Calculated properties

Within BLYP, orthorhombic Al₃As₂P (Imm2, No. 44) is found to have a cell volume of 280.0 Å³, a number of formula units Z of 2 and a volume per atom of 23.34 Å³.
Within r2SCAN, monoclinic BaGa₂Mg₃ (C2/m, No. 12) is found to have a cell volume (24 atoms) of 613.9 Å³.
Hg3Zn3SeTe5 (P3m1) was studied in r2SCAN, where its cell volume (12 atoms) equals 371.6 Å³ and its volume per atom equals 30.97 Å³.
Within r2SCAN+rVV10, tetragonal CO₄Zr₃ (P4₂/mmc, No. 131) is found to have a cell volume (Z = 2) of 207.8 Å³.
rhombohedral AsBGaSb (R3m, No. 160) was studied in r2SCAN, where its cell volume (hexagonal axes, 12 atoms) equals 246.2 Å³ and its volume per atom equals 20.52 Å³.
Within r2SCAN, orthorhombic CuGa₄NiSc₂ (Amm2, No. 38) is found to have a cell volume (Z = 2) of 248.0 Å³.
Within r2SCAN, orthorhombic Co₂NiPt (Pmmm, No. 47) is found to have a cell volume (4 atoms) of 48.28 Å³.
Within r2SCAN, triclinic sodium orthotitanate (Na₄TiO₄) (P1̄, No. 2) is found to have a cell volume of 250.4 Å³ and a number of formula units Z of 2.